{"compound": "LiBeAs", "space_group": "P4/nmm", "system": "+3% biaxial strain in the (100) plane", "method": "GW (G0W0@PBE)", "calculated smallest direct gap [eV]": 1.724}
{"compound": "amorphous Ta–Y–Si–O (16.9 at.% Ta, 12 at.% Y, 3.6 at.% Si and 67.5 at.% O)", "method": "r2SCAN+rVV10", "remark": "a learned potential made the glass; this method failed its lab check; its conductivities tend to be low", "Allen-Feldman thermal conductivity (100 K) [W/(m K)]": 0.384, "Allen-Feldman thermal conductivity (150 K) [W/(m K)]": 0.518, "Allen-Feldman thermal conductivity (200 K) [W/(m K)]": 0.614, "Allen-Feldman thermal conductivity (250 K) [W/(m K)]": 0.684, "Allen-Feldman thermal conductivity (400 K) [W/(m K)]": 0.800, "Allen-Feldman thermal conductivity (500 K) [W/(m K)]": 0.837}
{"compound": "HgCd3Te4", "space_group": "P-4m2", "system": "Te on Hg's site", "method": "r2SCAN+rVV10 with HSE06 band edges", "remark": "further charges may be stable", "zero phonon line (electron capture at charge +1) [eV]": 0.77, "relaxation energy (electron capture at charge +1) [eV]": 0.44, "mean phonon energy (electron capture at charge +1) [meV]": 13, "lower bound on the Huang Rhys factor (electron capture at charge +1)": 34.5, "classical barrier to nonradiative capture (electron capture at charge +1) [eV]": 0.06}
{"compound": "Tl2CO3(001) surface", "space_group": "C2/m", "system": "12.8 Å film", "method": "r2SCAN", "mean distance to the nearest neighbour [Å]": 1.741, "distance between the film's outermost nuclei [Å]": 10.57, "shortest distance between two atoms [Å]": 1.261}
{"compound": "C4H6CuO6", "space_group": "P21/c", "method": "HSE06", "calculated band gap [eV]": 4.25}
{"compound": "SrNb2Se4", "space_group": "P212121", "system": "(110) surface", "method": "r2SCAN", "surface energy [J/m2]": 0.76}
{"compound": "Ba4PtTi2O10", "space_group": "Cmce", "method": "r2SCAN", "electron Frohlich coupling": 5.05, "electron polaron binding [meV]": 270, "mean longitudinal polar phonon [meV]": 50}
{"compound": "CaY2Po4", "space_group": "C2/m", "method": "r2SCAN+rVV10", "magnetic moment [μB/atom]": 0.00}
{"compound": "LiAlSeS", "space_group": "Cc", "method": "HSE06", "calculated band gap [eV]": 4.17}
{"compound": "Ti3GeO8", "space_group": "C222", "system": "Ge vacancy, in the growth that favours it most", "method": "r2SCAN with HSE06 band edges", "remark": "further charges may be stable", "formation energy with Fermi level at valence band top (charge +2) [eV]": 4.18, "formation energy with Fermi level at valence band top (charge +1) [eV]": 4.78, "formation energy with Fermi level at valence band top (charge 0) [eV]": 5.80, "formation energy with Fermi level at valence band top (charge -1) [eV]": 7.69, "formation energy with Fermi level at valence band top (charge -2) [eV]": 9.82, "formation energy with Fermi level at valence band top (charge -4) [eV]": 12.53}
{"compound": "ordered Mg0.25Cd0.25Zn0.5O", "space_group": "I-42m", "method": "r2SCAN", "electron Frohlich coupling": 0.841, "electron polaron binding [meV]": 57, "electron polaron mass [m_e]": 0.27, "hole Frohlich coupling": 2.32, "hole polaron binding [meV]": 160, "hole polaron mass [m_e]": 2.7}
{"compound": "Hf3CuZn2", "space_group": "P4/mmm", "method": "r2SCAN", "bulk modulus [GPa]": 127}
{"compound": "MgIn2As2", "space_group": "P63/mmc", "method": "r2SCAN", "states at the Fermi level [per eV per atom]": 0.073}
{"compound": "WCoNi2", "space_group": "Cmcm", "method": "r2SCAN", "volume [Å³/atom]": 11.6}
{"compound": "ordered InAs0.75P0.25", "space_group": "Pmm2", "method": "HSE06", "calculated band gap [eV]": 0.64}
{"compound": "C15H18N2O", "space_group": "P-1", "method": "r2SCAN+rVV10 shifted to the HSE06 gap", "refractive index at 589 nm (at 46° from a)": 1.59, "refractive index at 589 nm (nearly perpendicular to the ac plane)": 1.85, "refractive index at 589 nm (at 42° from c)": 2.02}